First-principles data

We ran r2SCAN+rVV10 with HSE06 band edges on Mg on Al's site in CuZn2AlTe4 in I-42m (in the growth that favours it most) and found that its formation energy with Fermi level at valence band top (charge 0) is 0.94 eV and its formation energy with Fermi level at valence band top (charge -1) is 0.99 eV.